Calculated properties

Zr5Mn [Cmmm] by r2SCAN => cell volume V 252.7 Å³, number of formula units Z 2
Ge3S2Se [P4/mmm] by r2SCAN => cell volume V 246.3 Å³, number of atoms in the cell 12, volume per atom 20.53 Å³
Li5CuO4 [C2/m] by SevenNet-l3i5+D3(BJ) (machine-learned potential) => cell volume V (Z = 2) 186.6 Å³
LaMgPdGa2 [Imm2] by r2SCAN => cell volume V (Z = 2) 208.9 Å³
Ge1 Hf1 N4 O2 Si2 [P1] by MACE-MPA-0 (machine-learned potential) => cell volume V (Z = 1) 141.4 Å³
Cs2 Sb2 Se9 Y2 [C2/m] by r2SCAN+rVV10 => cell volume V (120 atoms) 3584 Å³, volume per atom 29.87 Å³
Ga2AlB2As5 [Imm2] by MACE-MPA-0 (machine-learned potential) => cell volume V 388.6 Å³, number of atoms in the cell 20
MnSb2O6 [P42/mnm] by PBEsol (remark: not the ground state) => cell volume V (Z = 2) 211.2 Å³, volume per atom 11.73 Å³
Ga16Al15BAs32 [I-42m] by r2SCANh => cell volume V 2862 Å³, number of atoms in the cell 128, volume per atom 22.36 Å³
wurtzite-stannite Cu2HgGeS4 [Pmn21] by HSE06 => cell volume V 323.0 Å³, number of formula units Z 2, volume per atom 20.19 Å³
iron(II) oxide [C2/m] by r2SCAN => cell volume V 76.64 Å³, number of formula units Z 4
B1 Re1 W1 [Fddd] by r2SCAN => cell volume V 568.8 Å³, number of formula units Z 16
Co3 Mn3 Sn2 [P-4m2] by PET-OMat-S (machine-learned potential) => cell volume V 112.3 Å³, number of formula units Z 1, volume per atom 14.03 Å³
rock-salt hafnium carbide by PBE => cell volume V 99.83 Å³, number of formula units Z 4
Hf5 Ir11 Pd2 Pt2 [P4/mmm] by r2SCAN => cell volume V (Z = 1) 309.4 Å³
LaHfAs [P4/nmm] by MS-PBEl => cell volume V (6 atoms) 145.0 Å³, volume per atom 24.17 Å³